First-principles data

| Compound | Space group | Case | Functional | Remark | Result |
|---|---|---|---|---|---|
| monoclinic ZrO₂ | - | F–C complex (F_O–C_O) | HSE | C_O–F_O(+7) may not be converged | (7+/5+) level relative to the valence band maximum 2.22 eV; (7+/5+) level's depth below the conduction band minimum 2.99 eV |
| BaIn2O4 | P21/c | In vacancy, site 4e at 0.44 0.25 0.45 | HSE | - | (3+/2+) level relative to the valence band maximum 0.42 eV; (3+/2+) level's depth below the conduction band minimum 2.36 eV; (2+/+) level relative to the valence band maximum 0.65 eV; (2+/+) level's depth below the conduction band minimum 2.13 eV; (+/0) level relative to the valence band maximum 1.08 eV; (+/0) level's depth below the conduction band minimum 1.70 eV |
| Sr₂GeO₄ | Pna2₁ | O self-interstitial | HSE | - | (2+/+) level relative to the valence band maximum 0.74 eV; (2+/+) level's depth below the conduction band minimum 4.74 eV; (+/0) level relative to the valence band maximum 0.78 eV; (+/0) level's depth below the conduction band minimum 4.69 eV; (0/2-) level relative to the valence band maximum 2.55 eV; (0/2-) level's depth below the conduction band minimum 2.92 eV |
| m-HfO₂ | - | Li–La complex (Liᵢ–La_Hf) | HSE | - | (2+/+) level relative to the valence band maximum 0.17 eV; (2+/+) level's depth below the conduction band minimum 5.52 eV; (+/0) level relative to the valence band maximum 0.62 eV; (+/0) level's depth below the conduction band minimum 5.06 eV |
| Ba₃BO₃As | P6₃/mmc | O-site N | DD-RSH-CAM | further charges may be stable | (0/-) level relative to the valence band maximum 0.85 eV; (0/-) level's depth below the conduction band minimum 2.02 eV |
| ZnHgS₂ | Pmn2₁ | S-on-Zn antisite | DD-RSH-CAM | - | (2+/+) level relative to the valence band maximum 0.06 eV; (2+/+) level's depth below the conduction band minimum 1.83 eV; (+/0) level relative to the valence band maximum 0.71 eV; (+/0) level's depth below the conduction band minimum 1.18 eV; (0/2-) level relative to the valence band maximum 1.61 eV; (0/2-) level's depth below the conduction band minimum 0.28 eV |
| Be₂ZnS₃ | Fdd2 | Zn-on-S antisite, 16b site (0.02, 0.08, 0.62) | r2SCAN with HSE06 band edges | - | (2+/+) level relative to the valence band maximum 1.97 eV; (2+/+) level's depth below the conduction band minimum 2.13 eV; (+/0) level relative to the valence band maximum 2.50 eV; (+/0) level's depth below the conduction band minimum 1.60 eV; (0/-) level relative to the valence band maximum 3.23 eV; (0/-) level's depth below the conduction band minimum 0.87 eV |
| β-Si₃N₄ | P6₃/m | interstitial Ta | HSE | - | (3+/2+) level relative to the valence band maximum 0.65 eV; (3+/2+) level's depth below the conduction band minimum 5.12 eV; (2+/+) level relative to the valence band maximum 3.10 eV; (2+/+) level's depth below the conduction band minimum 2.67 eV; (+/0) level relative to the valence band maximum 3.73 eV; (+/0) level's depth below the conduction band minimum 2.03 eV |
| Nb₉O₂₅P | I-4 | O self-interstitial | HSE | By its imaginary polar vibration the perfect crystal would distort at 0 K, and these numbers are for the undistorted form | (2+/+) level relative to the valence band maximum 0.43 eV; (2+/+) level's depth below the conduction band minimum 3.26 eV; (+/0) level relative to the valence band maximum 1.58 eV; (+/0) level's depth below the conduction band minimum 2.11 eV; (0/2-) level relative to the valence band maximum 2.45 eV; (0/2-) level's depth below the conduction band minimum 1.23 eV |
| pyrite-type RuS2 | Pa-3 | N on S's site | HSE | - | (+/0) level relative to the valence band maximum 0.52 eV; (+/0) level's depth below the conduction band minimum 1.21 eV; (0/-) level relative to the valence band maximum 0.85 eV; (0/-) level's depth below the conduction band minimum 0.88 eV |
| ilmenite-type VCuO₃ | R-3 | Cu-site Mg | r2SCAN with HSE06 band edges | further charges may be stable | (+/0) level relative to the valence band maximum 1.43 eV; (+/0) level's depth below the conduction band minimum 0.02 eV |
| wurtzite AlN | P63mc | Ca on Al's site next to Zr on Al's site | r²SCAN | at or just beyond a band edge in HSE06 | (-/2-) level relative to the valence band maximum 5.02 eV |
| YB₃H₁₂ | Fm-3c | Y-site Zr | r2SCAN with HSE06 band edges | further charges may be stable | (+/0) level relative to the valence band maximum 4.16 eV; (+/0) level's depth below the conduction band minimum 1.73 eV; (0/-) level relative to the valence band maximum 5.71 eV; (0/-) level's depth below the conduction band minimum 0.19 eV |